DFT results

| compound | space group | system | functional | result |
|---|---|---|---|---|
| Ti3N2H | P-3m1 | (10-12) surface | the study of adsorption in HSE06+D4 (starting from r2SCAN's structures) | OH adsorption energy (HSE06+D4) -2.01 eV; energy change on chlorine adsorption using the HSE06 hybrid functional with Grimme's D4 dispersion -2.65 eV; HSE06+D4 adsorption energy difference ΔE_Cl* − ΔE_OH* -0.64 eV |
| (010)-oriented CaGd2BeO5 surface | Pna2_1 | slab: large | the study of adsorption in HSE06+D4 (starting from r2SCAN's structures) | OH adsorption energy (HSE06+D4) -0.13 eV |